Computed values

calcium tantalum oxynitride (Pmc2<sub>1</sub>)
functional: DFT (r2SCAN)
binding energy E<sub>b</sub> of the Frohlich hole polaron: 228 meV
large-polaron binding energy for electrons: 139 meV

Ag<sub>3</sub>Cu<sub>3</sub>P<sub>2</sub>S<sub>8</sub> (P1)
functional: DFT (r2SCAN)
binding energy E<sub>b</sub> of the Frohlich hole polaron: 18 meV
large-polaron binding energy for electrons: 10 meV